Computed values

formula, theory, energy difference ΔE with respect to the starting configuration [eV]
"Si: the Si(001) surface with 1 Ge, 1 P and 3 H added, structure 6cfb13", r2SCAN meta-GGA, -3.02